Q: What does Boltzmann equation in r2SCAN, with Ag's mass set to 6.9 give for Ag2CdGeS4 (Pmn21) (temperature: 300, mass of: Ag, mass: 6.9)?
A: The r2SCAN Boltzmann-transport lattice thermal conductivity κ_lat at 300 K, averaged over x, y and z, with the mass of one element artificially changed is 1.63 W/(m K), the r2SCAN Boltzmann-transport lattice thermal conductivity κ_l along the best-conducting direction at 300 K after mass substitution on one element is 1.95 W/(m K), the κ_lat along the lowest-conductivity axis (T = 300 K, BTE, r²SCAN, mass of one atomic species changed) is 1.19 W/(m K), the r2SCAN-BTE phonon thermal conductivity anisotropy factor (highest/lowest direction) at 300 K after changing the atomic mass of one element is 1.63, the direction-averaged κ_L at 300 K without isotope scattering (r2SCAN phonon BTE, modified atomic mass for one element) is 1.64 W/(m K) and the average frequency-normalised phonon broadening at 300 K from Boltzmann transport in r2SCAN with a modified mass for one element is 6.21 %.

Q: What does Boltzmann equation in r2SCAN, with Ge's mass set to 28.1 give for GeLi₂O₃ (Cmc2₁) (temperature: 300, mass of: Ge, mass: 28.1)?
A: The r2SCAN Boltzmann-transport lattice thermal conductivity κ_lat at 300 K, averaged over x, y and z, with the mass of one element artificially changed is 14.10 W/(m K), the r2SCAN Boltzmann-transport lattice thermal conductivity κ_l along the best-conducting direction at 300 K after mass substitution on one element is 18.00 W/(m K), the κ_lat along the lowest-conductivity axis (T = 300 K, BTE, r²SCAN, mass of one atomic species changed) is 10.99 W/(m K), the r2SCAN-BTE phonon thermal conductivity anisotropy factor (highest/lowest direction) at 300 K after changing the atomic mass of one element is 1.64, the direction-averaged κ_L at 300 K without isotope scattering (r2SCAN phonon BTE, modified atomic mass for one element) is 14.34 W/(m K) and the average frequency-normalised phonon broadening at 300 K from Boltzmann transport in r2SCAN with a modified mass for one element is 1.34 %.

Q: What does Boltzmann equation in r2SCAN, with Cd's mass set to 40 give for Cd3Ti2O7 (Cmc21) (temperature: 300, mass of: Cd, mass: 40.0)?
A: The r2SCAN Boltzmann-transport lattice thermal conductivity κ_lat at 300 K, averaged over x, y and z, with the mass of one element artificially changed is 3.07 W/(m K), the r2SCAN Boltzmann-transport lattice thermal conductivity κ_l along the best-conducting direction at 300 K after mass substitution on one element is 3.20 W/(m K), the κ_lat along the lowest-conductivity axis (T = 300 K, BTE, r²SCAN, mass of one atomic species changed) is 2.94 W/(m K), the r2SCAN-BTE phonon thermal conductivity anisotropy factor (highest/lowest direction) at 300 K after changing the atomic mass of one element is 1.09, the direction-averaged κ_L at 300 K without isotope scattering (r2SCAN phonon BTE, modified atomic mass for one element) is 3.08 W/(m K) and the average frequency-normalised phonon broadening at 300 K from Boltzmann transport in r2SCAN with a modified mass for one element is 4.22 %.

Q: What does Boltzmann equation in r2SCAN, with Si's mass set to 73 give for AlCNSi (Pmn2₁) (temperature: 300, mass of: Si, mass: 73.0)?
A: The r2SCAN Boltzmann-transport lattice thermal conductivity κ_lat at 300 K, averaged over x, y and z, with the mass of one element artificially changed is 192.71 W/(m K), the r2SCAN Boltzmann-transport lattice thermal conductivity κ_l along the best-conducting direction at 300 K after mass substitution on one element is 234.79 W/(m K), the κ_lat along the lowest-conductivity axis (T = 300 K, BTE, r²SCAN, mass of one atomic species changed) is 160.26 W/(m K), the r2SCAN-BTE phonon thermal conductivity anisotropy factor (highest/lowest direction) at 300 K after changing the atomic mass of one element is 1.47, the direction-averaged κ_L at 300 K without isotope scattering (r2SCAN phonon BTE, modified atomic mass for one element) is 211.12 W/(m K) and the average frequency-normalised phonon broadening at 300 K from Boltzmann transport in r2SCAN with a modified mass for one element is 0.20 %.

Q: What does Boltzmann equation in r2SCAN, with H's mass set to 16 give for AlH₆Li₃ (R3̄) (temperature: 300, mass of: H, mass: 16.0)?
A: The r2SCAN Boltzmann-transport lattice thermal conductivity κ_lat at 300 K, averaged over x, y and z, with the mass of one element artificially changed is 3.23 W/(m K), the r2SCAN Boltzmann-transport lattice thermal conductivity κ_l along the best-conducting direction at 300 K after mass substitution on one element is 3.38 W/(m K), the κ_lat along the lowest-conductivity axis (T = 300 K, BTE, r²SCAN, mass of one atomic species changed) is 3.15 W/(m K), the r2SCAN-BTE phonon thermal conductivity anisotropy factor (highest/lowest direction) at 300 K after changing the atomic mass of one element is 1.07, the direction-averaged κ_L at 300 K without isotope scattering (r2SCAN phonon BTE, modified atomic mass for one element) is 3.23 W/(m K) and the average frequency-normalised phonon broadening at 300 K from Boltzmann transport in r2SCAN with a modified mass for one element is 5.70 %.